Calculated properties

[HSE06+D3] ClHfI₃ (space group P6₃mc) (remark: doubtful: two programs disagree under rev-vdW-DF2): volume per atom = 49.3 Å³/atom